Simulation summary

r2SCAN+rVV10 run on Ta2Co5NiAl4 (I4/mmm) finished: unit cell volume (Z = 2) = 290.1 Å³, volume per atom = 12.09 Å³
r2SCAN+rVV10 run on orthorhombic Pb2S (Pmmn, #59) finished: unit cell volume = 2166 Å³, number of atoms in the cell = 78, volume per atom = 27.77 Å³
HSEsol run on tetragonal (NO2)Zr2(PO4)F6 (I41md, #109) finished: unit cell volume = 1358 Å³, number of formula units Z = 4, volume per atom = 21.22 Å³
rev-vdW-DF2 run on tetragonal Sb2RuCoO6 (P4mm, #99) finished: unit cell volume = 128.5 Å³, number of atoms in the cell = 10
r2SCAN meta-GGA run on tetragonal ZrTiNi2Ge2 (P-4m2, #115) finished: unit cell volume = 94.81 Å³, number of atoms in the cell = 6
PET-OMat-S (machine-learned potential) run on orthorhombic YB2C (Pbam, #55) finished: unit cell volume = 171.6 Å³, number of formula units Z = 4
PET-OMat-S (machine-learned potential) run on hexagonal BaAu2 (P6/mmm, #191) finished: unit cell volume = 88.15 Å³, number of formula units Z = 1
DFT (PBEsol) run on tetragonal Al2Rh2Ni3Ag (P-4m2, #115) finished: unit cell volume (8 atoms) = 101.8 Å³
GAM run on rhombohedral Ca2BiIO6 (R3, #146) finished: unit cell volume (hexagonal axes, 30 atoms) = 500.9 Å³
DFT-LDA run on trigonal Li2BaSe2 (P-3m1, #164) finished: unit cell volume = 119.5 Å³, number of formula units Z = 1
r2SCAN meta-GGA run on Tl2Cd2(SO4)3 (P212121) finished: unit cell volume (76 atoms) = 1120 Å³
DFT (PBE) run on rock-salt NbC finished: unit cell volume (8 atoms) = 90.24 Å³
DFT (PBEsol) run on rhombohedral NaLi2O3 (R32, #155) finished: unit cell volume (hexagonal axes, 36 atoms) = 365.1 Å³, volume per atom = 10.14 Å³
GFN1-xTB (tight binding) run on Co2Ni2GeSi3 (Pm) finished: unit cell volume (8 atoms) = 103.2 Å³
r2SCAN meta-GGA run on hexagonal LaCu3Au2 (P6/mmm, #191) finished: unit cell volume = 107.4 Å³, number of atoms in the cell = 6
HSE06 hybrid DFT run on CsGa(NH2)F3 (P212121) finished: unit cell volume (Z = 4) = 537.6 Å³, volume per atom = 16.80 Å³
r2SCAN meta-GGA run on orthorhombic Ta2VPN (Cmcm, #63) finished: unit cell volume (20 atoms) = 258.0 Å³, volume per atom = 12.90 Å³
r2SCAN meta-GGA run on CuPdNi2Al2 (Amm2) finished: unit cell volume (12 atoms) = 148.5 Å³
DFT (PBEsol) run on orthorhombic TeGeO4 (Cmmm, #65) finished: unit cell volume (12 atoms) = 143.0 Å³, volume per atom = 11.92 Å³
r2SCAN meta-GGA run on tetragonal UZrSi (P4/nmm, #129) finished: unit cell volume (6 atoms) = 116.0 Å³
r2SCAN+rVV10 run on monoclinic Sr2SnC3 (C2/m, #12) finished: unit cell volume = 2728 Å³, number of atoms in the cell = 120
PET-MAD-S 1.6 (machine-learned potential) run on rhombohedral SrGeF6 (R-3, #148) finished: unit cell volume (hexagonal axes) = 360.3 Å³, number of atoms in the cell = 24
r2SCAN meta-GGA run on tetragonal RuCuZn2 (P4/mmm, #123) finished: unit cell volume = 51.54 Å³, number of atoms in the cell = 4
r2SCAN meta-GGA run on cubic Ba2UPbO6 (Fm-3m, #225) finished: unit cell volume = 719.7 Å³, number of atoms in the cell = 40
SevenNet-l3i5 (machine-learned potential) run on Sr2SiS4 (P21/m) finished: unit cell volume = 350.6 Å³, number of atoms in the cell = 14, volume per atom = 25.04 Å³
DFT (PBE) run on Tl4ZrS4 (Cc) finished: unit cell volume (36 atoms) = 1173 Å³
N12 run on hexagonal SrTe (P63/mmc, #194) finished: unit cell volume = 148.2 Å³, number of formula units Z = 2
DFT-LDA run on AlB2-type TaB2 (P6/mmm, #191) finished: unit cell volume (3 atoms) = 26.55 Å³
r2SCAN meta-GGA run on tetragonal La12Ni2Pb3 (I4/mmm, #139) finished: unit cell volume (Z = 2) = 1092 Å³, volume per atom = 32.11 Å³
Tersoff (force field) run on triclinic Si5Ge3 (P1, #1) finished: unit cell volume (8 atoms) = 154.2 Å³
DFT (PBE) run on cubic BiPb2TaO6 (Fm-3m, #225) finished: unit cell volume = 635.2 Å³, number of formula units Z = 4
HSE06 hybrid DFT run on M-YTaO4 (C2/c) finished: unit cell volume = 293.2 Å³, number of formula units Z = 4